Simulation summary

When YbB6 (Pm-3m) is measured, the density is 5.57 g/cm³ (cubic). At the r2SCAN level, YbB6 (Pm-3m) shows a density of 5.69 g/cm³, an energy above competing phases of -70 meV/atom, a cohesive energy of 6.09 eV/atom and a states at Fermi level of 0.25 per eV per atom.
Experiment gives Mn2SnS4 (tetragonal) a density of 4.15 g/cm³ (calculated from X-ray cell). At the r2SCAN level, Mn2SnS4 (Cmmm) shows a density of 4.21 g/cm³, an energy above competing phases of 19 meV/atom and a cohesive energy of 3.91 eV/atom.
According to r²SCAN+D4, GaGe3Te (R-3m) has a density of 5.37 g/cm³ and an energy above competing phases of 7 meV/atom.
According to r2SCAN, Rh2NbSn (I4/mmm) has a density of 10.75 g/cm³, an energy above competing phases of 65 meV/atom, a cohesive energy of 5.64 eV/atom and a states at Fermi level of 0.56 per eV per atom.
According to PBE, LiMgZnGa (F-43m) has a density of 4.16 g/cm³, an energy above competing phases of 72 meV/atom, a cohesive energy of 1.87 eV/atom and a states at Fermi level of 0.22 per eV per atom.
According to r²SCAN+rVV10, NaCuCl2 (R-3m) has a density of 2.62 g/cm³, an energy above competing phases of 97 meV/atom and a cohesive energy of 3.27 eV/atom.
At the r²SCAN+rVV10 level, PbZnTe2 (R3m) shows a density of 6.75 g/cm³, an energy above competing phases of 87 meV/atom and a cohesive energy of 2.87 eV/atom.
According to r²SCAN+rVV10, SrSnAs2 (R-3m) has a density of 5.65 g/cm³, an energy above competing phases of 172 meV/atom, a cohesive energy of 3.48 eV/atom and a states at Fermi level of 0.19 per eV per atom.
Experiment gives Lu2Si2O7 (C2/m) a density of 6.23 g/cm³ (thortveitite type, monoclinic). According to r2SCAN, Lu2Si2O7 (C2/m) has a density of 6.24 g/cm³, an energy above competing phases of -20 meV/atom and a cohesive energy of 6.93 eV/atom.
According to r2SCAN, Ti2Hg5C (P-3m1) has a density of 12.11 g/cm³, an energy above competing phases of 32 meV/atom, a cohesive energy of 2.73 eV/atom and a states at Fermi level of 0.56 per eV per atom.
According to r²SCAN+rVV10, CdNiF6 (R-3) has a density of 4.31 g/cm³, an energy above competing phases of 67 meV/atom and a cohesive energy of 3.43 eV/atom.
At the r2SCAN level, Ta3Os3SiB2 (P-62m) shows a density of 16.12 g/cm³, an energy above competing phases of 137 meV/atom, a cohesive energy of 7.74 eV/atom and a states at Fermi level of 0.26 per eV per atom.
At the PBE+U level, LiVCl3 (P6_322) shows a density of 2.58 g/cm³.
At the r²SCAN+rVV10 level, BrF3 (P2_12_12_1) shows a density of 3.74 g/cm³ and a cohesive energy of 1.99 eV/atom.
According to r2SCAN, Gd8O5N4H2 (R-3m) has a density of 8.39 g/cm³, an energy above competing phases of 65 meV/atom and a cohesive energy of 6.12 eV/atom.
At the vdW-DF-cx level, Ac2BiI2 (P-3m1) shows a density of 7.14 g/cm³, an energy above competing phases of 15 meV/atom and a states at Fermi level of 0.36 per eV per atom.